First-principles data

LaZr2F11 [Ibam, #72] was studied in PBE0, where its net moment equals 0.00 μB/formula unit.
Within r2SCAN meta-GGA, V2Si [Pnma, #62] is found to have a net moment of 0.00 μB/formula unit.
Within r2SCAN meta-GGA, KNa3(SO4)2 [P-3, #147] is found to have a net moment of 0.00 μB/formula unit.
Mn2CrSi [I4/mmm, #139] was studied in MGGAC (remark: another spin order may be lower), where its net moment equals 4.60 μB/formula unit.
Ba5Al4HfO13 [P63/mmc] was studied in r2SCAN meta-GGA, where its net moment equals 0.00 μB/formula unit.
AlCrF5 [Immm] was studied in r2SCAN+U+rVV10 (remark: the magnetic order is undecided), where its net moment equals 4.00 μB/formula unit.
Within r2SCAN+rVV10, Cr3TiO6 [P1, #1] (remark: the magnetic order is undecided) is found to have a net moment of 2.0 μB/formula unit.
V6WO12 [R-3, #148] was studied in PBEsol+U (remark: other calculations of this phase find no net moment), where its net moment equals 12.00 μB/formula unit.
Mg4SnAs4 [P-43m, #215] was studied in r2SCAN+rVV10, where its net moment equals 0.00 μB/formula unit.
Within r2SCANh, CsGeBi [C222_1, #20] is found to have a net moment of 0.00 μB/formula unit.
Within GGA-PBE, NaGd2CuS4 [R3m, #160] is found to have a net moment of 0.00 μB/formula unit.
NiCo2TiO5 [P1, #1] was studied in r2SCAN+U, where its net moment equals 6.00 μB/formula unit.
Within PBE+D3(BJ), VNbSe4 [P2/m] (remark: other calculations of this phase find no net moment) is found to have a net moment of 1.05 μB/formula unit.
Within r2SCAN+rVV10, TlLuS2 [R-3m, #166] is found to have a net moment of 0.00 μB/formula unit.
Within r2SCAN meta-GGA, Ni2Ru2Rh7 [P-1, #2] is found to have a net moment of 1.96 μB/formula unit.
Li2SrSiO4 [I-42m] was studied in r2SCAN meta-GGA, where its net moment equals 0.00 μB/formula unit.
MgGe2Se4 [R3m, #160] was studied in r2SCAN+rVV10, where its net moment equals 0.00 μB/formula unit.
Within r2SCAN+U, Cs2CoO3 [Cmcm, #63] is found to have a net moment of 0.00 μB/formula unit.
Within HSE06+D3, HfMoSb4 [Cm, #8] is found to have a net moment of 0.00 μB/formula unit.
Mg3SnI4 [P2_1/m, #11] was studied in r2SCAN+rVV10, where its net moment equals 0.00 μB/formula unit.
Y2V2O7 [C2/m, #12] was studied in PBEsol+SOC (remark: another spin order may be lower), where its net moment equals 2.00 μB/formula unit.
cubic GdH3 was studied in r2SCAN meta-GGA, where its net moment equals 7.01 μB/formula unit.
Within r2SCAN meta-GGA, Ba3InGa2O8 [C2/m] is found to have a net moment of 1.00 μB/formula unit.
Within r2SCAN meta-GGA, Li6CaB8O16 [P2, #3] is found to have a net moment of 0.00 μB/formula unit.
Al12O17 [R3m, #160] was studied in r2SCAN meta-GGA, where its net moment equals 0.00 μB/formula unit.
Ni2TaSi [P63/mmc] was studied in r2SCAN meta-GGA, where its net moment equals 0.00 μB/formula unit.
MnFePt2 [Pmmm] was studied in r2SCAN meta-GGA, where its net moment equals 0.00 μB/formula unit.
Within r2SCAN meta-GGA, La16Pd31SnB32C16 [I-42m] is found to have a net moment of 0.00 μB/formula unit.
Within r2SCAN+rVV10, WMo2O7 [P4/mbm, #127] (remark: the magnetic order is undecided) is found to have a net moment of 0.57 μB/formula unit.
Zr3O [Cccm, #66] was studied in r2SCAN meta-GGA, where its net moment equals 0.00 μB/formula unit.
Within LDA+U, Mg3Mn2HgS6 [P3m1, #156] (remark: not the ground state) is found to have a net moment of 10.00 μB/formula unit.
EuMnO2 [R-3m, #166] was studied in WC (remark: not the ground state; doubtful), where its net moment equals 2.0 μB/formula unit.